Computed values

monoclinic K3Cr(PO4)2 [C2/m] | r2SCAN+U | energy separation to the next valence band of the same spin 0.06 eV
YRhGa [Pnma] | r2SCAN meta-GGA | r.m.s. amplitude of vibration of gallium parallel to the a axis at 298 K 0.107 Å | rms displacement u_rms of Ga along [010] at T = 298 K 0.094 Å | root mean square atomic displacement (Ga, ∥ c, 298 K) 0.085 Å
orthorhombic NaAlSTe [I212121] | r2SCAN meta-GGA | electron effective mass m* 0.30 m_0
rhombohedral InSbTe2 [R-3m] | r2SCAN+rVV10 | elastic constant C11 75.9 GPa | elastic constant C12 20.4 GPa | elastic constant C13 29.4 GPa | elastic constant C33 51.0 GPa | elastic constant C44 44.8 GPa | elastic constant C14 21.8 GPa
tetragonal Ni3Pd5Ag [I4mm] | PBEsol+DMFT at 600 K with a fixed double counting, paramagnetic | gap in the paramagnetic DMFT spectral function 0.0 eV | largest unscreened (instantaneous) local moment along one axis within DMFT 1.07 μ_B | largest screened local moment along one axis from paramagnetic DMFT 0.70 μ_B
tetragonal Mg2CdZnO4 [P-4m2], +3% (001) biaxial strain | rMS-RPBEl | volume per atom 13.5 Å³ per atom
monoclinic Cd2P3Cl [C2/c] | r2SCAN meta-GGA | r.m.s. amplitude of vibration of cadmium parallel to the a axis at 298 K 0.131 Å | rms displacement u_rms of Cd along [010] at T = 298 K 0.134 Å | root mean square atomic displacement (Cd, ∥ c, 298 K) 0.125 Å | r.m.s. amplitude of vibration of phosphorus parallel to the a axis at 298 K 0.097 Å | rms displacement u_rms of P along [010] at T = 298 K 0.095 Å | root mean square atomic displacement (P, ∥ c, 298 K) 0.089 Å
Ga2O3(0001) (corundum structure) with a Pd(001) overlayer | r2SCAN+rVV10 with HSE06 band edges | ΦBn 2.17 eV; vs observed: Pd on Ga2O3 (β): Schottky barrier for electrons 1.28 eV (single crystal, (010) face, 300 K, C-V)